Simulation summary

We ran the study of adsorption in HSE06+D4 (starting from r2SCAN's structures) on the Si7C5 (0 1 0) surface (space group Pmc2_1, #26) (slab: large) and found that its H adsorption energy (HSE06+D4) is -1.20 eV.
We ran the study of adsorption in HSE06+D4 (starting from r2SCAN's structures) on the β1-AlCu3 (1 1 0) surface and found that its H adsorption energy (HSE06+D4) is -0.22 eV.